First-principles data

r²SCAN+U gives LiMnVF6 (P321) a volume of the conventional unit cell (Z = 3) of 312.9 Å³.
GGA-PBEsol predicts that Sr4TeSe3 (Imma, #74) has a volume of the conventional unit cell of 1006 Å³ and a number of formula units Z of 4.
r²SCAN predicts that NdB4 (P4/mbm, #127) has a volume of the conventional unit cell of 216.0 Å³ and a number of atoms in the cell of 20.
r²SCAN gives InScF6 (R-3, #148) a volume of the conventional unit cell (hexagonal axes) of 366.7 Å³ and a number of formula units Z of 3.
HSE predicts that Sc2Ca2O5 (Pnma, #62) has a volume of the conventional unit cell (Z = 4) of 489.2 Å³.
r²SCAN predicts that KSbO2 (C2/c, #15) has a volume of the conventional unit cell of 300.2 Å³, a number of atoms in the cell of 16 and a volume per atom of 18.76 Å³.
GGA-PBE gives LuGaSn (Imma) a volume of the conventional unit cell of 278.8 Å³ and a number of atoms in the cell of 12.
r²SCAN predicts that AuPtRhZr (Pmmm, #47) has a volume of the conventional unit cell of 65.50 Å³ and a number of formula units Z of 1.
r²SCAN gives Ru4Nb5Hf3 (I4/mmm, #139) a volume of the conventional unit cell (Z = 2) of 415.4 Å³.
LDA gives GeBiSbSe4 (I-4m2, #119) a volume of the conventional unit cell of 359.1 Å³, a number of formula units Z of 2 and a volume per atom of 25.65 Å³.
r²SCAN predicts that Pu3SrCs2O12 (R-3m, #166) has a volume of the conventional unit cell (hexagonal axes) of 989.3 Å³ and a number of atoms in the cell of 54.
r²SCAN gives Ge3Sn2C3 (Fmm2, #42) a volume of the conventional unit cell (Z = 4) of 525.1 Å³.
r²SCAN predicts that Al3AuZr3 (Cmcm, #63) has a volume of the conventional unit cell of 539.0 Å³, a number of formula units Z of 4 and a volume per atom of 19.25 Å³.
GGA-PBEsol predicts that Ru2CaSrO6 (P4/mmm, #123) (remark: doubtful) has a volume of the conventional unit cell of 117.7 Å³ and a number of formula units Z of 1.
r²SCAN+U predicts that CrRb2F4 (P4/mmm, #123) has a volume of the conventional unit cell of 147.5 Å³ and a number of formula units Z of 1.
LDA predicts that rocksalt BaSe has a volume of the conventional unit cell of 274.6 Å³, a number of formula units Z of 4 and a volume per atom of 34.33 Å³.
r²SCAN gives PbSc3C (Pm-3m, #221) a volume of the conventional unit cell (5 atoms) of 93.90 Å³.
MACE-MPA-0 (machine-learned potential) gives SnSiO4 (Cmmm, #65) a volume of the conventional unit cell of 122.6 Å³ and a number of formula units Z of 2.
PET-MAD-S 1.6 (machine-learned potential) gives In2GaAs3 (P3m1, #156) a volume of the conventional unit cell of 159.5 Å³ and a number of atoms in the cell of 6.
BLYP gives AuPd2V (P4/mmm, #123) a volume of the conventional unit cell of 65.62 Å³ and a number of atoms in the cell of 4.
HSE gives TlHF2 (R-3m, #166) a volume of the conventional unit cell (hexagonal axes) of 243.1 Å³ and a number of atoms in the cell of 12.
r²SCAN gives BiTeO4 (C2/c, #15) a volume of the conventional unit cell of 348.2 Å³ and a number of atoms in the cell of 24.
r²SCAN gives TiHfN2 (I4_1/amd, #141) a volume of the conventional unit cell of 170.4 Å³, a number of formula units Z of 4 and a volume per atom of 10.65 Å³.
r²SCAN gives LiCsSe (P4/nmm, #129) a volume of the conventional unit cell of 174.6 Å³ and a number of atoms in the cell of 6.